DFT results

compound & space group & functional & result \\
\hline
orthorhombic SiHfO$_{4}$ & Cmmm, No. 65 & PBEsol & unit cell volume (12 atoms) 121.2 Å³; volume per atom 10.10 Å³ \\
rhombohedral ScNaSeTe & R3m, No. 160 & mBEEF & unit cell volume (hexagonal axes) 310.6 Å³; number of formula units Z 3; volume per atom 25.88 Å³ \\
orthorhombic Ni$_{5}$RuTa$_{2}$ & Cmmm, No. 65 & SevenNet-l3i5 (machine-learned potential) & unit cell volume (16 atoms) 207.1 Å³; volume per atom 12.94 Å³ \\
orthorhombic TiHfGe & Ima2, No. 46 & HSE12s & unit cell volume 212.7 Å³; number of formula units Z 4 \\
tetragonal Ti$_{2}$Si & I4/mcm, No. 140 & PET-MAD-S 1.6 (machine-learned potential) & unit cell volume (12 atoms) 187.2 Å³ \\
monoclinic Ta$_{2}$CSeS & P2/m, No. 10 & r2SCAN+D3(BJ) & unit cell volume 165.9 Å³; number of formula units Z 2 \\
cubic Cu$_{2}$Cr$_{6}$CN & Fm$\bar{3}$m, No. 225 & CHGNet 0.3.0 (machine-learned potential) & unit cell volume (Z = 4) 439.3 Å³; volume per atom 10.98 Å³ \\
orthorhombic Hg$_{2}$MgSe$_{2}$Te & Imm2, No. 44 & PBEsol & unit cell volume (12 atoms) 359.2 Å³ \\
Cu2CdSnTe2S2 & C2 & r2SCAN & unit cell volume (Z = 2) 406.4 Å³ \\
φ-AgIn2 & I4/mcm & PBE & unit cell volume 280.2 Å³; number of atoms in the cell 12 \\
monoclinic gadolinium disulfide (GdS$_{2}$) & P2$_{1}$/c, No. 14 & PBE & unit cell volume 249.0 Å³; number of formula units Z 4; volume per atom 20.75 Å³ \\
monoclinic SnNiLi$_{2}$O$_{4}$ & P2/m, No. 10 & r2SCAN+U & unit cell volume 78.00 Å³; number of formula units Z 1 \\
orthorhombic MnCsPO$_{4}$ & Pna2$_{1}$, No. 33 & r2SCAN+U & unit cell volume 496.7 Å³; number of formula units Z 4; volume per atom 17.74 Å³ \\
PbBi6O12 & R-3 & r2SCAN & unit cell volume (hexagonal axes, Z = 3) 881.2 Å³ \\
rhombohedral AlYF$_{6}$ & R$\bar{3}$, No. 148 & r2SCAN0 & unit cell volume (hexagonal axes) 347.3 Å³; number of formula units Z 3; volume per atom 14.47 Å³ \\
monoclinic GeSi$_{2}$N$_{4}$ & Pm, No. 6 & PET-OMAD-S (machine-learned potential) & unit cell volume (14 atoms) 155.1 Å³; volume per atom 11.08 Å³ \\
orthorhombic NbMo$_{2}$WC$_{4}$ & Imm2, No. 44 & PBEsol & unit cell volume 335.4 Å³; number of atoms in the cell 32 \\
rhombohedral CdBaF$_{2}$Cl$_{2}$ & R$\bar{3}$m, No. 166 & PBE+D4 & unit cell volume (hexagonal axes) 449.9 Å³; number of formula units Z 3; volume per atom 24.99 Å³ \\
tetragonal Al$_{2}$N & I4$_{1}$/amd, No. 141 & PET-OMat-S (machine-learned potential) & unit cell volume 137.3 Å³; number of atoms in the cell 12 \\
orthorhombic V$_{3}$AsN & Cmcm, No. 63 & r2SCAN & unit cell volume 242.6 Å³; number of atoms in the cell 20 \\
pyrochlore cadmium pyroantimonate & - & MACE-MPA-0 (machine-learned potential) & unit cell volume (Z = 8) 1133 Å³ \\
monoclinic VTaO$_{5}$ & P2/m, No. 10 & PBE & unit cell volume (Z = 2) 183.8 Å³ \\
V5Ru4Ir & P4/mmm & r2SCAN & unit cell volume 135.7 Å³; number of atoms in the cell 10 \\
tetragonal chromium(II) fluoride (CrF$_{2}$) & P4/nbm, No. 125 & PBE & unit cell volume 236.5 Å³; number of formula units Z 4; volume per atom 19.71 Å³ \\